Calculated properties

With DFT-r2SCAN, we obtain for monoclinic AlGa<sub>3</sub>Pt<sub>2</sub>Sc<sub>2</sub> (#8) a mean atomic volume of 16.9 Å^3/atom.

With DFT-r2SCAN, we obtain for orthorhombic Zn<sub>2</sub>CaO<sub>3</sub> (#36) a mass density of 4.55 g/cc, a decomposition energy (negative if stable) of 45 meV/atom and a cohesive energy of the solid of 4.38 eV per atom.

With DFT-PBEsol, we obtain for tetragonal Co<sub>3</sub>W(100) (#139) (8.9 Å film) a surface energy per unit area of 3.56 J/m².

Calculations on monoclinic rubidium tetratitanate (#12) with DFT-r2SCAN yield an electron–LO-phonon coupling constant α<sub>e</sub> of 7.03 and an effective longitudinal optical phonon frequency of 71 meV.

Calculations on BaCuAs (P63/mmc) with r2SCAN+rVV10 yield a rigidity modulus of 39 GPa and a Young's modulus E of 97 GPa.

Calculations on cubic PtRuZrSc (#216) (+2% biaxial strain in the (001) plane, other dimensions held) with DFT-HSE06 yield a lowest zone-center optical phonon frequency (negative if imaginary) of 95.70 cm-1.

With DFT-HSE06, we obtain for tetragonal lithium tetrafluoroaurate (#140) a mass density of 6.086 g/cc, a mean nearest-neighbour distance of 1.996 Å, a cell length a of 5.476 Å, a unit-cell edge length c of 10.19 Å and an average Li-site bond length (8 nearest neighbors) of 2.340 Å.

Calculations on monoclinic TiScRbBr<sub>6</sub> (#15) with r2SCAN+U+rVV10 yield a mean atomic volume of 34.4 Å^3/atom.